Computed values

Q: What does r2SCAN+U give for Li₂MnCrP₂O₈ [P2₁/m]?
A: The net magnetization is 0.00 μB per atom.

Q: What does DFT-r2SCAN give for Pd₃V [P6₃/mmc] (+1.5% (0001) biaxial strain, out-of-plane dimension fixed)?
A: The net magnetization is 0.39 μB per atom.

Task: estimate the DFT-r2SCAN result for Au₂MnMg [P4/mmm].
Answer: net magnetization 1.10 μB per atom

Task: estimate the DFT-r2SCAN result for MnPt2 [Cmcm].
Answer: net magnetization 0.00 μB per atom

Q: What does TPSS give for CrRuLaSi₂ [I-4m2]?
A: The net magnetization is 0.44 μB per atom.

Q: What does DFT-r2SCAN give for gamma′-Fe₄N?
A: The net magnetization is 2.18 μB per atom.
Measurements on it find a saturation moment per atom of 1.78 μB (0 K, absolute saturation).

Task: estimate the DFT-r2SCAN result for WV₂Nb₆ [P-1].
Answer: net magnetization 0.00 μB per atom

Task: estimate the r2SCAN+rVV10 result for ZnCdHg₂S₄ [I-42m].
Answer: net magnetization 0.00 μB per atom

Task: estimate the r2SCAN+rVV10 result for CeHBr [R-3m].
Answer: net magnetization 0.00 μB per atom

Q: What does PBEsol+SOC give for the (11-20) surface of beta-USi2 [P6/mmm] (4.0 Å film) (remark: doubtful: differences from other cells or methods may come from unequal k-meshes, smearings or other settings)?
A: The net magnetization is 0.54 μB per atom.

Task: estimate the r2SCAN+rVV10 result for Re₂Nb₂STe₇ [P3m1] (remark: doubtful: the cells may be in different spin or electronic states, so their differences needn't come from the stated change).
Answer: net magnetization 0.15 μB per atom

Q: What does HSE06+D3 give for Y₂SiTe [R-3m]?
A: The net magnetization is 0.00 μB per atom.